First-principles data

Q: What does r2SCAN meta-GGA give for hexagonal Nb3Se4 (space group P63/m) (wavelength: 633, thickness: 10)?
A: The least plasma energy over polarisations is 0.78 eV, the ratio of the second-greatest to the greatest of the three principal plasma energies is 0.27, the reflectance at 633 nm is 42 %, the plasmonic quality −ε1/ε2 at 633 nm is 0.00, the lightness L* is 72 and the redness a* is -4.

Task: estimate the RPA+ on HSE06's orbitals result for diffusion of interstitial Co in GaN (wurtzite, 1+ charge state, unpaired electrons: 2) (remark: this method missed its lab check).
Answer: migration barrier (within the (0 0 1) plane) 1.26 eV

Q: What does r2SCAN meta-GGA give for K4SrU3O12 (space group Im-3m)?
A: The theoretical band gap with spin-orbit coupling is 1.75 eV.

Q: What does GGA-PBEsol give for tetragonal Pd2Si4TiV (space group P4/mmm) (remark: without LO-TO splitting)?
A: The highest zone-center phonon is 352 cm-1.

Task: estimate the r2SCAN+U result for rhombohedral AuCl36Pu6Rb5 (space group R3) (remark: the magnetic order is undecided).
Answer: largest atomic moment 3.36 μB, magnetisation 0.00 T and lead of parallel spins over the best other order -2 meV per magnetic atom

Task: estimate the HSE06 hybrid DFT result for tetragonal Cu2HgSi2Te8Zn2 (space group P-4).
Answer: theoretical band gap 1.39 eV

Q: What does r2SCAN+rVV10 shifted to the HSE06 gap give for P2N7H12Br (space group P-1)?
A: The refractive index at 589 nm (at 40° from b) is 1.65, the refractive index at 589 nm (at 22° from c) is 1.67 and the refractive index at 589 nm (at 57° from b) is 1.72.

Q: What does HSE06 hybrid DFT give for cubic CaMnO2 (space group Fd-3m)?
A: The theoretical least direct gap is 4.19 eV.